Calculated properties

* Ba2MgIn6(10-11) slab (space group No. 164), terminated by a half layer of Mg, with 2 In beneath: DFT-r2SCAN outer atoms move out from slab middle (Mg) -0.54 Å
* Mg2ScGe (space group P4/mmm): DFT-HSE06 lowest optical phonon at the zone centre (negative if imaginary) 147.8 cm⁻¹
* ScNi2Si2 (space group No. 139): DFT-r2SCAN plasma frequency 5.06 eV, rms Fermi velocity 4.45 ×10⁵ m/s, resistivity times mean free path 9.16 ×10⁻¹⁶ Ω m², lowest plasma frequency 4.42 eV, highest plasma frequency 6.16 eV, resistivity times mean free path along best axis 6.61 ×10⁻¹⁶ Ω m²
* ScAgZrS4 (space group No. 74): DFT-r2SCAN lowest optical phonon at the zone centre (negative if imaginary) 64.08 cm⁻¹, mean lattice thermal conductivity at 300 K 2.368 W/(m K), mean lattice thermal conductivity at 300 K with a single isotope of each element 2.376 W/(m K)